At the r²SCAN level, orthorhombic CuIrZr4 [Cmmm, orthorhombic] shows a bulk modulus of 137 GPa.